Q: What does DFT (r2SCAN) give for LiGeTaO5 (P21/c) (at 600 K)?
A: The lattice thermal conductivity within one 100 nm grain (a) is 3.3 W/(m K), the lattice thermal conductivity within one 100 nm grain (b) is 1.9 W/(m K) and the lattice thermal conductivity within one 100 nm grain (c) is 3.2 W/(m K).

Task: estimate the r²SCAN+U result for calcite-type iron(III) borate (temp. 300 K).
Answer: lattice thermal conductivity within one 100 nm grain (a) 12 W/(m K), lattice thermal conductivity within one 100 nm grain (b) 12 W/(m K) and lattice thermal conductivity within one 100 nm grain (c) 10 W/(m K)

Task: estimate the DFT (r2SCAN) result for SrZnPF (P4/nmm) (at 600 K).
Answer: lattice thermal conductivity within one 100 nm grain (a) 2.7 W/(m K), lattice thermal conductivity within one 100 nm grain (b) 2.7 W/(m K) and lattice thermal conductivity within one 100 nm grain (c) 1.5 W/(m K)

Task: estimate the DFT (r2SCAN) result for BaAl(BO3)F2 (barium aluminum borate difluoride) (P63/m) (temp. 600 K).
Answer: lattice thermal conductivity within one 100 nm grain (a) 1.7 W/(m K), lattice thermal conductivity within one 100 nm grain (b) 1.7 W/(m K) and lattice thermal conductivity within one 100 nm grain (c) 1.1 W/(m K)